Calculated properties

At the r2SCAN level, Cu2MgO4 (I4_1/amd) (600 K) shows a κ_L of 13 W/(m K), an isotopically pure κ_ph of 13 W/(m K), a lattice thermal conductivity κ_L for 100 nm grains of 10 W/(m K), a lattice thermal diffusivity of 3.7 mm²/s, a constant-volume heat capacity of 3.37 MJ/(m³ K) and a heat-capacity-weighted anharmonic linewidth-to-frequency ratio in percent of 2.3.
At the r²SCAN+U level, Co3F4O2 (P2_1/c) (300 K) shows a κ_L of 7.2 W/(m K), an isotopically pure κ_ph of 7.2 W/(m K), a lattice thermal conductivity κ_L for 100 nm grains of 5.6 W/(m K), a lattice thermal diffusivity of 2.3 mm²/s, a constant-volume heat capacity of 3.13 MJ/(m³ K) and a heat-capacity-weighted anharmonic linewidth-to-frequency ratio in percent of 1.9.
According to r²SCAN+rVV10, Rb2S4W (Pnma) (300 K) has a κ_L of 0.42 W/(m K), an isotopically pure κ_ph of 0.42 W/(m K), a lattice thermal conductivity κ_L for 100 nm grains of 0.38 W/(m K), a lattice thermal diffusivity of 0.33 mm²/s, a constant-volume heat capacity of 1.27 MJ/(m³ K) and a heat-capacity-weighted anharmonic linewidth-to-frequency ratio in percent of 6.5.
At the r2SCAN level, Ca3AlAs3 (Pnma) (at 300 K) shows an a-axis lattice thermal conductivity of 1.8 W/(m K), a lattice thermal conductivity κ_l in the b direction of 3.7 W/(m K) and a κ_ph ∥ c of 1.5 W/(m K).
According to r²SCAN+rVV10, AgBaSSe2Y (Cmcm) (300 K) has a κ_L of 2.5 W/(m K), an isotopically pure κ_ph of 2.5 W/(m K), a lattice thermal conductivity κ_L for 100 nm grains of 1.8 W/(m K), a lattice thermal diffusivity of 1.6 mm²/s, a constant-volume heat capacity of 1.55 MJ/(m³ K) and a heat-capacity-weighted anharmonic linewidth-to-frequency ratio in percent of 1.9.
According to r2SCAN, Bi2O6Sr (P6_3/mcm) (300 K) has a κ_L of 5.8 W/(m K), an isotopically pure κ_ph of 5.8 W/(m K), a lattice thermal conductivity κ_L for 100 nm grains of 3.6 W/(m K), a lattice thermal diffusivity of 2.8 mm²/s, a constant-volume heat capacity of 2.05 MJ/(m³ K) and a heat-capacity-weighted anharmonic linewidth-to-frequency ratio in percent of 1.4.
According to r²SCAN+rVV10, Bi2Sn2Te5 (P-3m1) (300 K) has an a-axis lattice thermal conductivity of 1.3 W/(m K) and a lattice thermal conductivity κ_l in the b direction of 1.3 W/(m K).
At the r2SCAN level, Be2O7SiY2 (P-42_1m) (300 K) shows a κ_L of 7.7 W/(m K), an isotopically pure κ_ph of 7.7 W/(m K), a lattice thermal conductivity κ_L for 100 nm grains of 4.6 W/(m K), a lattice thermal diffusivity of 3.0 mm²/s, a constant-volume heat capacity of 2.56 MJ/(m³ K) and a heat-capacity-weighted anharmonic linewidth-to-frequency ratio in percent of 1.6.